## LiMg4Os2H13 [P63/mmc]
r2SCAN results
cohesive energy Ec including the spin-orbit interaction: 3.12 eV/atom

## C12H28O4P2PtS4 [P-1, triclinic]
r²SCAN+rVV10 results
cohesive energy Ec including the spin-orbit interaction: 4.19 eV/atom

## Na6 O6 W1 [R-3, rhombohedral]
r2SCAN results
cohesive energy Ec including the spin-orbit interaction: 4.37 eV/atom

## Y11Ir5O28 [P1]
r2SCAN results
cohesive energy Ec including the spin-orbit interaction: 6.35 eV/atom

## Y10Ta4O25 [Pm]
r2SCAN results
cohesive energy Ec including the spin-orbit interaction: 7.28 eV/atom